DFT results

Compound  Space group  Method  Result
MgZn4Te5 (magnesium zinc telluride)  #156  r²SCAN+rVV10  average vibrational frequency of the magnesium atoms 247 cm^-1; average vibrational frequency of the zinc atoms 138 cm^-1; average vibrational frequency of the tellurium atoms 110 cm^-1
AgHg2InS4 (silver mercury indium sulfide)  #121  r²SCAN+rVV10  average vibrational frequency of the silver atoms 70 cm^-1; average vibrational frequency of the mercury atoms 54 cm^-1; average vibrational frequency of the indium atoms 123 cm^-1; average vibrational frequency of the sulfur atoms 245 cm^-1
La3ScS6 (lanthanum scandium sulfide)  #58  DFT-r2SCAN  average vibrational frequency of the lanthanum atoms 112 cm^-1; average vibrational frequency of the scandium atoms 200 cm^-1; average vibrational frequency of the sulfur atoms 218 cm^-1
SiH  #164  r²SCAN+rVV10  average vibrational frequency of the silicon atoms 319 cm^-1; average vibrational frequency of the hydrogen atoms 1117 cm^-1
Ba2CaF8 (barium calcium fluoride)  #8  DFT-r2SCAN  average vibrational frequency of the barium atoms 102 cm^-1; average vibrational frequency of the calcium atoms 204 cm^-1; average vibrational frequency of the fluorine atoms 217 cm^-1
α-MnO2H  -  r²SCAN+U  average vibrational frequency of the manganese atoms 275 cm^-1; average vibrational frequency of the oxygen atoms 452 cm^-1; average vibrational frequency of the hydrogen atoms 1608 cm^-1
BaLa2Se4 (barium lanthanum selenide)  #62  r²SCAN+rVV10  average vibrational frequency of the barium atoms 85 cm^-1; average vibrational frequency of the lanthanum atoms 108 cm^-1; average vibrational frequency of the selenium atoms 124 cm^-1
ZnSnAs2  R3m  r²SCAN+rVV10  average vibrational frequency of the zinc atoms 147 cm^-1; average vibrational frequency of the tin atoms 133 cm^-1; average vibrational frequency of the arsenic atoms 169 cm^-1